DFT results

r2SCAN predicts that scheelite-type VScO4 (space group I4_1/a, #88) has a conventional cell volume of 249.8 Å³ and a number of atoms in the cell of 24.
r2SCAN predicts that Ga2Pt4BaNa (space group P-6m2, #187) has a unit cell volume of 177.8 Å³ and a number of atoms in the cell of 8.
MACE-MPA-0 (machine-learned potential) gives Pd3Pt2Ni3 (space group R3m) a cell volume V (hexagonal axes, 24 atoms) of 336.6 Å³ and a volume per atom of 14.02 Å³.
r2SCAN gives LuCdSn2 (space group P4/nmm) a cell volume of 191.6 Å³ and a number of atoms in the cell of 8.
r2SCAN gives Rh2LiB2 (space group Fddd, #70) a unit cell volume (Z = 8) of 537.6 Å³.
r2SCAN+rVV10 predicts that GeSb2S2Te2 (space group I-4m2) has a unit cell volume of 388.1 Å³ and a number of formula units Z of 2.
r2SCAN gives BiCdMgBaSb (space group P2/m, #10) a cell volume of 335.3 Å³, a number of formula units Z of 2 and a volume per atom of 33.53 Å³.
PBEsol gives Sn2SSe (space group R-3m, #166) a unit cell volume (hexagonal axes) of 299.7 Å³ and a number of formula units Z of 3.
PET-OMat-S (machine-learned potential) predicts that ordered GaSb0.25As0.5P0.25 (space group P-42m, #111) has a unit-cell volume (8 atoms) of 196.4 Å³ and a volume per atom of 24.55 Å³.
PBE predicts that Bi3Yb4 (space group I-43d, #220) has a unit cell volume (Z = 4) of 876.1 Å³ and a volume per atom of 31.29 Å³.
PBEsol gives Ba3PtAu2P3 (space group R32) a conventional cell volume (hexagonal axes) of 658.6 Å³ and a number of atoms in the cell of 27.
r2SCAN predicts that AlNiY2 (space group Amm2, #38) has a unit cell volume (8 atoms) of 182.3 Å³.
r2SCAN+rVV10 predicts that ordered Sn0.5Ge0.5Se0.5S0.5 (space group Pc, #7) has a volume of the conventional unit cell of 387.5 Å³ and a number of atoms in the cell of 16.
r2SCAN gives InRu2Ta (space group Fm-3m, #225) a conventional cell volume (Z = 4) of 254.6 Å³.
LDA predicts that TiY2LaO (space group P4/mmm, #123) has a conventional cell volume of 106.6 Å³ and a number of formula units Z of 1.
PBE gives GaCdAg4La2 (space group R-3m, #166) a cell volume (hexagonal axes) of 562.4 Å³ and a number of atoms in the cell of 24.
rVV10 gives C4H12Ag2N4O8Pt (space group P2_1/c, #14) a unit cell volume of 639.2 Å³ and a number of formula units Z of 2.
PBEsol gives Au9In3Bi2Sb (space group R3) a conventional cell volume (hexagonal axes) of 997.2 Å³ and a number of atoms in the cell of 45.
PBEsol gives Sc3SiC (space group Pm-3m, #221) a unit cell volume (Z = 1) of 84.30 Å³ and a volume per atom of 16.86 Å³.
r2SCAN+SOC predicts that Bi2CaLi2Na2 (space group R-3m, #166) has a volume of the conventional unit cell (hexagonal axes) of 557.0 Å³ and a number of formula units Z of 3.
MACE-MPA-0 (machine-learned potential) gives PbCd5S2Se4 (space group Cm) a volume of the conventional unit cell of 729.1 Å³ and a number of formula units Z of 2.
r2SCAN+rVV10 gives ReNa2Cl6 (space group Fm-3m, #225) a unit cell volume (Z = 4) of 871.9 Å³ and a volume per atom of 24.22 Å³.
r2SCAN predicts that K6Si2O7 (space group P2_1/c, #14) has a cell volume of 508.5 Å³, a number of formula units Z of 2 and a volume per atom of 16.95 Å³.
r2SCAN+rVV10 gives AuLiF4 (space group Ibam, #72) a cell volume V (24 atoms) of 295.7 Å³.